MgPtSc<sub>2</sub>O<sub>6</sub> [R-3] by HSE06 -> theoretical minimum direct energy gap 3.97 eV, theoretical band gap with SOC 4.00 eV, theoretical smallest direct gap including spin–orbit coupling (SOC) 4.00 eV
ordered Cs<sub>0.5</sub>Rb<sub>0.5</sub>BeBr<sub>3</sub> [C2/c] by HSE06 -> theoretical minimum direct energy gap 5.71 eV, theoretical band gap with SOC 5.64 eV
Sr<sub>2</sub>YVO<sub>6</sub> [C2/m] by HSE06 -> theoretical minimum direct energy gap 3.00 eV, theoretical band gap with SOC 3.00 eV
MgV2O2(PO4)2 [P1] by HSE06 -> theoretical minimum direct energy gap 2.53 eV
Ag3OsI2F6 [C2/m] by HSE06 -> theoretical minimum direct energy gap 1.98 eV
ordered NaIn<sub>0.5</sub>Al<sub>0.5</sub>F<sub>3</sub> [R3] by HSE06 -> theoretical minimum direct energy gap 4.95 eV, theoretical band gap with SOC 4.66 eV
SrBi2Se4 [R-3m] by HSE06 -> theoretical minimum direct energy gap 1.21 eV, theoretical band gap with SOC 0.52 eV, theoretical smallest direct gap including spin–orbit coupling (SOC) 0.52 eV
K3AlBi2 [Ibam] by HSE06 -> theoretical minimum direct energy gap 0.91 eV, theoretical band gap with SOC 0.39 eV, theoretical smallest direct gap including spin–orbit coupling (SOC) 0.39 eV
SrGa2Si2O8 [C2/c] by HSE06 -> theoretical minimum direct energy gap 5.90 eV, theoretical band gap with SOC 5.86 eV
Cs<sub>2</sub>MgPuBr<sub>6</sub> [Fm-3m] by r2SCAN+rVV10 -> theoretical minimum direct energy gap 0.25 eV, theoretical band gap with SOC 0.00 eV
NH<sub>4</sub>FeBr<sub>3</sub> [P1] by HSE06 -> theoretical minimum direct energy gap 3.83 eV
Sn<sub>2</sub>TeI<sub>2</sub> [R-3m] by HSE06 -> theoretical minimum direct energy gap 1.24 eV, theoretical band gap with SOC 1.05 eV, theoretical smallest direct gap including spin–orbit coupling (SOC) 1.05 eV
K<sub>2</sub>Nb<sub>3</sub>O<sub>5</sub>Cl<sub>7</sub> [C2/c] by HSE06 -> theoretical minimum direct energy gap 3.69 eV, theoretical band gap with SOC 3.67 eV
RbLiCuF<sub>6</sub> [Imma] by HSE06 -> theoretical minimum direct energy gap 0.51 eV
K2CaAs2O7 [P21/c] by HSE06 -> theoretical minimum direct energy gap 5.76 eV, theoretical band gap with SOC 5.77 eV
K2MgZnF6 [P4/mmm] by HSE06 -> theoretical minimum direct energy gap 8.21 eV, theoretical band gap with SOC 7.64 eV